First-principles data

## monoclinic C₅H₆N₄OS (#15)
r2SCAN+rVV10 results
abs(C_Q) for S: 32.9 MHz
highest zero-field quadrupole resonance frequency of the S nuclei: 18.3 MHz

## BaSrCuGe3 (Fmmm)
r2SCAN results
abs(C_Q) for Sr: 8.21 MHz
highest zero-field quadrupole resonance frequency of the Sr nuclei: 1.35 MHz
EFG V_zz (Cu): 4.87 ×10²¹ V/m²
Cu quadrupolar asymmetry parameter η_Q: 0.02
abs(C_Q) for Cu: 25.9 MHz
highest zero-field quadrupole resonance frequency of the Cu nuclei: 13.0 MHz

## monoclinic Ba₂MgReN₄ (barium magnesium rhenium nitride) (#11)
r2SCAN results
abs(C_Q) for Re: 185 MHz
highest zero-field quadrupole resonance frequency of the Re nuclei: 51.5 MHz

## rhombohedral Ca₂RuZn₃ intermetallic (#166)
r2SCAN results
abs(C_Q) for Ru: 39.5 MHz
highest zero-field quadrupole resonance frequency of the Ru nuclei: 11.8 MHz
EFG V_zz (Zn): -8.53 ×10²¹ V/m²
Zn quadrupolar asymmetry parameter η_Q: 0.13
abs(C_Q) for Zn: 25.2 MHz
highest zero-field quadrupole resonance frequency of the Zn nuclei: 7.52 MHz

## tetragonal Ba₂CuRuO₆ (barium copper ruthenium oxide) (#139)
r2SCAN+U results
abs(C_Q) for Cu: 104 MHz
highest zero-field quadrupole resonance frequency of the Cu nuclei: 52.0 MHz
EFG V_zz (Ru): -6.43 ×10²¹ V/m²
Ru quadrupolar asymmetry parameter η_Q: 0.00
abs(C_Q) for Ru: 71.5 MHz
highest zero-field quadrupole resonance frequency of the Ru nuclei: 21.4 MHz

## trigonal RbPbSbBr₆ (#149)
r2SCAN+rVV10 results
abs(C_Q) for Br: 145 MHz
highest zero-field quadrupole resonance frequency of the Br nuclei: 80.9 MHz

## K4NpO2(SO4)2Cl (P2/c)
r2SCAN+U results
abs(C_Q) for Cl: 1.30 MHz
highest zero-field quadrupole resonance frequency of the Cl nuclei: 0.698 MHz

## hexagonal Sc₂Ir₃Ga intermetallic (#194)
r2SCAN results
abs(C_Q) for Ga: 33.1 MHz
highest zero-field quadrupole resonance frequency of the Ga nuclei: 16.5 MHz

## orthorhombic Cr₂MnZnN (chromium manganese zinc nitride) (#38)
r2SCAN results
abs(C_Q) for Mn: 53.9 MHz
highest zero-field quadrupole resonance frequency of the Mn nuclei: 16.0 MHz
EFG V_zz (Zn): 1.03 ×10²¹ V/m²
Zn quadrupolar asymmetry parameter η_Q: 0.72
abs(C_Q) for Zn: 3.03 MHz
highest zero-field quadrupole resonance frequency of the Zn nuclei: 0.840 MHz

## tetragonal La₂Ni₃PdSn₄ intermetallic (#115)
r2SCAN results
abs(C_Q) for Pd: 27.2 MHz
highest zero-field quadrupole resonance frequency of the Pd nuclei: 8.15 MHz

## orthorhombic KNiIrF₆ (potassium nickel iridium fluoride) (#74)
r2SCAN+U results
abs(C_Q) for Ni: 15.9 MHz
highest zero-field quadrupole resonance frequency of the Ni nuclei: 7.95 MHz

## Ce2BiN (P4/nmm)
r2SCAN+rVV10 results
abs(C_Q) for N: 0.468 MHz
highest zero-field quadrupole resonance frequency of the N nuclei: 0.374 MHz

## tetragonal YRhCuGe₂ (yttrium rhodium copper germanide) (#119)
r2SCAN results
abs(C_Q) for Cu: 10.1 MHz
highest zero-field quadrupole resonance frequency of the Cu nuclei: 5.07 MHz
EFG V_zz (Ge): 5.73 ×10²¹ V/m²
Ge quadrupolar asymmetry parameter η_Q: 0.88
abs(C_Q) for Ge: 27.1 MHz
highest zero-field quadrupole resonance frequency of the Ge nuclei: 4.23 MHz

## monoclinic RbC₄O₃SF₉ (#14)
r2SCAN+rVV10 results
abs(C_Q) for S: 3.53 MHz
highest zero-field quadrupole resonance frequency of the S nuclei: 1.77 MHz

## cubic La₃Al₅S₁₂ (lanthanum aluminum sulfide) (#230)
r2SCAN results
abs(C_Q) for S: 10.5 MHz
highest zero-field quadrupole resonance frequency of the S nuclei: 5.60 MHz

## Cs2NaTlSb2 (Ibam)
r2SCAN+rVV10 results
abs(C_Q) for Na: 1.55 MHz
highest zero-field quadrupole resonance frequency of the Na nuclei: 0.810 MHz
EFG V_zz (Tl): 3.94 ×10²¹ V/m²
Tl quadrupolar asymmetry parameter η_Q: 0.12
EFG V_zz (Sb): -28.5 ×10²¹ V/m²
Sb quadrupolar asymmetry parameter η_Q: 0.06